When electrons in Ba3Sr4O7 (space group Immm) is calculated with HSE06 + SOC, the 900 K Seebeck coefficient when doped to 1e+18 carriers per cubic centimeter is -649 uV/K, the 900 K Seebeck coefficient when doped to 1e+19 carriers per cubic centimeter is -451 uV/K, the 900 K Seebeck coefficient when doped to 1e+20 carriers per cubic centimeter is -257 uV/K and the 900 K Seebeck coefficient when doped to 1e+21 carriers per cubic centimeter is -96 uV/K.
We ran r2SCAN on La2Pt4SnSb3 (space group P-4m2) and found that its calculated density is 11.2 g/cm3.
When MgRh$_5$Zn$_4$ (space group #123) is calculated with PET-OMAD-S (machine-learned potential), the lowest optical-branch frequency at the BZ center (negative for an imaginary mode) is 68.42 cm-1.
We ran mBEEF on TiMo$_2$Si$_3$Ge$_3$ (space group #5) (under uniaxial strain of -1.2% in the [010] direction) and found that its calculated band gap is 0.0 eV.
When chalcopyrite CuBS$_2$ ((100) biaxial strain, ε$_∥$ = +2.25%, ε$_⊥$ = 0) is calculated with PBEsol, the static dielectric constant is 10.
When Y$_2$SnTe$_4$ (space group #12) is calculated with r²SCAN + SOC (remark: The undoped crystal's own electrons and holes change the coefficient by 10 μV/K or more up to 10¹⁸ per cm³ at 600 K and up to 10¹⁹ at 900 K, and the second set's often at heavier doping and lower temperature too. Those values, of which some even have their sign reversed, hang on the gap, and on giving electrons and holes the same relaxation time. r2SCAN usually makes a gap too narrow. HSE06 gives these bands a gap of 0.77 eV), the intrinsic thermopower at room temperature with a scattering rate proportional to the density of states is -157 uV/K, the intrinsic thermopower at 600 K with a scattering rate proportional to the density of states is -3 uV/K and the intrinsic thermopower at 900 K with a scattering rate proportional to the density of states is 1 uV/K.
We ran r²SCAN+U shifted to the HSE06 gap on neltnerite (CaMn$_6$SiO$_{12}$) and found that its static index of refraction (electronic only) is 2.23, its electronic dielectric constant is 4.96, its refractive index at a wavelength of 589 nm is 2.41, its double refraction at long wavelengths is 0.034, its birefringence Δn at 589 nm is 0.031 and its photon energy at which the direct absorption coefficient reaches 1 μm⁻¹ is 2.39 eV.
When TiNbPt$_6$ (space group #123) is calculated with r2SCAN, the electric field gradient V$_{zz}$ at Ti is -0.83 ×10²¹ V/m², the titanium electric field gradient (EFG) asymmetry parameter is 0.00, the unsigned quadrupole coupling constant (QCC) of Ti is 4.94 MHz, the maximum titanium nuclear quadrupole resonance (NQR) frequency is 1.06 MHz, the electric field gradient V$_{zz}$ at Nb is 0.93 ×10²¹ V/m² and the niobium electric field gradient (EFG) asymmetry parameter is 0.00.